Task: estimate the AM05 result for Be3La2P4 [P-6m2].
Answer: cell volume V (9 atoms) 195.7 Å³

Task: estimate the LDA result for rock-salt ScN [Fm-3m, #225].
Answer: unit cell volume (8 atoms) 86.99 Å³

Q: What does r2SCAN give for the Fe-Rh-Cu compound Fe2Rh9Cu [P4/mmm, #123]?
A: The unit-cell volume (12 atoms) is 161.3 Å³.

Task: estimate the r2SCAN result for SrRu2SiBi2 [P1, #1].
Answer: volume of the unit cell 1732 Å³ and number of formula units Z 12

Q: What does MACE-MPA-0 (machine-learned potential) give for ZrHfO4 (zirconium hafnium oxide) [R-3m, #166]?
A: The conventional cell volume (hexagonal axes) is 200.9 Å³ and the number of formula units Z is 3.

Task: estimate the PET-MAD-S 1.6 (machine-learned potential) result for the Hf-Ta-Rh compound Hf3TaRh2 [P4/mmm, #123].
Answer: conventional cell volume 108.4 Å³ and number of formula units Z 1

Task: estimate the MACE-MPA-0 (machine-learned potential) result for Mn3MoCo4 [I4/mmm].
Answer: volume of the unit cell (16 atoms) 186.5 Å³

Q: What does r2SCAN give for CoBeB (cobalt beryllium boride) [Pna21, #33]?
A: The cell volume is 92.16 Å³ and the number of formula units Z is 4.

Task: estimate the r²SCAN+rVV10 result for Y2ZrGeTe6 [C2/m, #12].
Answer: unit cell volume (Z = 4) 1306 Å³

Task: estimate the N12 result for La2Co2AlSi (lanthanum cobalt aluminum silicide) [P4mm, #99].
Answer: volume of the conventional unit cell 118.7 Å³ and number of formula units Z 1

Q: What does r2SCAN give for the Sr-Mg-Ni compound Sr2MgNi16 [R3m, #160]?
A: The cell volume (hexagonal axes, 57 atoms) is 745.0 Å³.

Task: estimate the r²SCAN+rVV10 result for CaAl2Sb2O7 [R32, #155].
Answer: unit cell volume (hexagonal axes, 36 atoms) 537.8 Å³ and volume per atom 14.94 Å³

Q: What does r²SCANh give for CeB6 (cerium boride) [Pm-3m, #221]?
A: The conventional cell volume is 70.56 Å³ and the number of atoms in the cell is 7.

Task: estimate the PET-OMat-S (machine-learned potential) result for Pd3Se2 (palladium selenide) [R32, #155].
Answer: unit cell volume (hexagonal axes) 290.5 Å³ and number of atoms in the cell 15

Q: What does r2SCAN give for the Sc-Ti-Ga-Co compound Sc3TiGa2Co6 [Immm, #71] (remark: doubtful: the cells may be in different spin or electronic states, so their differences needn't come from the stated change)?
A: The unit-cell volume (24 atoms) is 317.0 Å³.

Task: estimate the r2SCAN result for Nd2W3O12 (neodymium tungsten oxide) [Pbcn, #60].
Answer: conventional cell volume 1574 Å³ and number of formula units Z 4

Q: What does PBEsol give for MgPb2SnS4 [P2/m]?
A: The unit cell volume is 185.3 Å³, the number of atoms in the cell is 8 and the volume per atom is 23.16 Å³.

Task: estimate the r2SCAN result for the Y-Zr-Al compound YZr2Al6 [P6/mmm, #191].
Answer: volume of the unit cell 169.4 Å³ and number of atoms in the cell 9

Task: estimate the r²SCAN+D3(BJ)+SOC result for Cs3IrH6 (cesium iridium hydride) [Fm-3m, #225].
Answer: volume of the unit cell (Z = 4) 734.9 Å³

Q: What does r²SCAN+rVV10 give for InO(OH) [Pmn21, #31]?
A: The cell volume is 79.44 Å³ and the number of atoms in the cell is 8.

Q: What does r²SCAN+rVV10 give for CaMnBr5Cl [P1, #1]?
A: The unit cell volume (8 atoms) is 232.8 Å³ and the volume per atom is 29.10 Å³.

Q: What does r2SCAN give for defect chalcopyrite ZnGa2Se4?
A: The volume of the unit cell (14 atoms) is 338.9 Å³.

Q: What does r²SCAN+rVV10 give for the Sr-Y-Bi compound SrYBi2 [R-3m, #166]?
A: The cell volume (hexagonal axes) is 417.8 Å³, the number of atoms in the cell is 12 and the volume per atom is 34.82 Å³.

Q: What does SCAN give for Li2CdSiSe4 [I-42m, #121]?
A: The volume of the conventional unit cell is 380.1 Å³ and the number of formula units Z is 2.